First-principles data

1. CuBa2TeO6 (I4/mmm, no. 139): r2SCAN volume of the conventional unit cell (20 atoms) 272.6 Å³, volume per atom 13.63 Å³
2. Pd3Fe (P4/mmm, no. 123): HSE06 conventional cell volume (Z = 1) 58.10 Å³
3. LiTlO2 (Pna21): PBE unit cell volume (Z = 4) 227.0 Å³
4. CaAl2Si2-type Cd2BaAs2: PBEsol cell volume (Z = 1) 133.6 Å³
5. In2Al2NP2As (Pm, no. 6): LDA volume of the unit cell 159.7 Å³, number of atoms in the cell 8, volume per atom 19.96 Å³
6. Ag2CoAl3 (P4/mmm): r2SCAN conventional cell volume 87.27 Å³, number of atoms in the cell 6
7. Si31C (I-43m, no. 217): r2SCAN unit cell volume 1241 Å³, number of atoms in the cell 64, volume per atom 19.39 Å³
8. Pd3Fe5B (P-62m, no. 189): PBE cell volume V 112.8 Å³, number of atoms in the cell 9, volume per atom 12.53 Å³
9. Sn3V2S8Se2 (P3m1, no. 156): PBE+D3(BJ) conventional cell volume (15 atoms) 310.8 Å³
10. CdBeO2 (Pmn2_1, no. 31): PBEsol volume of the unit cell (Z = 2) 82.12 Å³
11. C14H16N2S (P-1, no. 2): r²SCAN+rVV10 unit cell volume (66 atoms) 603.9 Å³
12. CaSr4Si2 (P6_3/mmc, no. 194): r2SCAN conventional cell volume 544.6 Å³, number of atoms in the cell 14
13. WC-type VN: PBE volume of the unit cell (2 atoms) 17.36 Å³
14. Al2Hg5Te8 (I-4m2, no. 119): r2SCAN cell volume 1019 Å³, number of formula units Z 2
15. NiCo2Si (F-43m, no. 216): r2SCAN volume of the conventional unit cell (16 atoms) 172.2 Å³
16. VTaSi4 (F222, no. 22): PBEsol cell volume V (24 atoms) 323.7 Å³
17. GaScCu2O4 (P-3m1, no. 164): MACE-MPA-0 (machine-learned potential) volume of the unit cell (Z = 1) 99.36 Å³
18. Li2O (Fm-3m, no. 225): r2SCAN cell volume 95.32 Å³, number of atoms in the cell 12
19. Ir2Sr4O9 (P321, no. 150): r2SCAN unit-cell volume (Z = 3) 656.5 Å³
20. Cd3Lu4O9 (C2/m, no. 12): r2SCAN unit cell volume 423.4 Å³, number of atoms in the cell 32, volume per atom 13.23 Å³
21. YTeBr (Pmmn, no. 59): MACE-MPA-0+D3(BJ) (machine-learned potential) cell volume V (Z = 2) 207.2 Å³
22. Al2BiO3F3 (P6_3cm, no. 185): r²SCAN+D4 unit cell volume 223.4 Å³, number of formula units Z 2, volume per atom 12.41 Å³
23. Pt2Ta5Ti (P-4m2, no. 115): PET-OMat-S (machine-learned potential) unit cell volume (8 atoms) 137.6 Å³
24. H4AsF (Cmc21): PBE+D3(BJ) unit cell volume 611.2 Å³, number of formula units Z 4, volume per atom 25.47 Å³